Simulation summary

r²SCAN gives substitutional carbon on the nitrogen site (CN) (next to 1 Al, 3 Sc and 2 Y) in Al1 N6 Sc4 Y1 (Cm, monoclinic) (1 out of 12) a lattice constant a of 16.58 Å, a unit cell dimension b of 3.194 Å, a lattice parameter c of 5.572 Å, an avg. dopant–NN distance (6 neighbors) of 2.286 Å and a ΔV_atom/V_atom of 0.811 %.
r²SCANh predicts that F6 Fe1 Mn1 (C2/c, monoclinic) has a band gap calculated with the r2SCANh hybrid functional of 2.08 eV.
r²SCAN gives Ga8 Pt3 Y3 (C2/m, monoclinic) a DOS at the Fermi level of 0.30 per eV per atom.
r²SCAN with spin–orbit coupling gives negative charge carriers (e⁻) in ordered Sn₀.₇₅Ge₀.₂₅Te (R3m, rhombohedral) (remark: The undoped crystal's own electrons and holes change the coefficient by 10 μV/K or more up to 10¹⁸ per cm³ at 300 K, up to 10¹⁹ at 600 K and up to 10²⁰ at 900 K, and the second set's often at heavier doping and lower temperature too. Those values, of which some even have their sign reversed, hang on the gap, and on giving electrons and holes the same relaxation time. r2SCAN usually makes a gap too narrow. HSE06 gives these bands a gap of 0.17 eV) a max. power factor/τ (Seebeck magnitude ≥ 100 μV/K, T = 300 K) of 6.0 ×10¹⁰ W/(m K² s).
r²SCAN shifted to the HSE06 gap gives K3In3RhO8 (R-3m) a n∞ of 1.98, an ion-clamped dielectric constant of 3.94, an index of refraction at 589 nm of 2.04, an optical birefringence (λ → ∞) of 0.197, a double refraction for 589 nm light of 0.231 and a direct-transition absorption onset at α = 1 × 10⁴ cm⁻¹ of 2.03 eV.
r²SCAN predicts that Hf6AuSn (Pm-3) has a bare plasma frequency ωpl of 2.27 eV, a vF,rms of 2.90 ×10⁵ m/s and a ρλ of 31.5 ×10⁻¹⁶ Ω m².
r²SCAN predicts that Bi1 O3 Rh1 (R3c, rhombohedral) has an EFG Vzz (Bi) of -6.60 ×10²¹ V/m², a (Vxx − Vyy)/Vzz at the Bi site of 0.00, an absolute value of the nuclear quadrupole coupling constant of bismuth of 67.3 MHz, a position of the highest-frequency peak in the bismuth NQR spectrum of 11.2 MHz, an EFG Vzz (Rh) of 0.49 ×10²¹ V/m² and a (Vxx − Vyy)/Vzz at the Rh site of 0.00.
PET-MAD-S 1.6 (machine-learned potential) gives Al1 Cu2 S3 Sc1 Se1 (P1, triclinic) a bulk modulus K of 74 GPa.